crystal; theory; result
P6₃/mmc Ti₂AlN(0001) on P6₃22 BaAl₂O₄(0001); r2SCAN+rVV10; "shortest film–substrate distance 2.28 angstrom; interface dipole potential 2.28 eV"
Pm-3n Nb3Sn(110) on Fd-3m La2Hf2O7(110); r2SCAN+rVV10; "shortest film–substrate distance 2.06 angstrom; interface dipole potential 1.19 eV"
Pn3̄m Cu₂O(110) on Fm3̄m Cs₂SnCl₆(110); r2SCAN+rVV10; shortest film–substrate distance 2.10 angstrom
P6₃/mmc Ti(101̄0) on P2₁/c ZrO₂(111̄), fit 3; r2SCAN+rVV10; "shortest film–substrate distance 1.92 angstrom; interface dipole potential 0.00665 eV"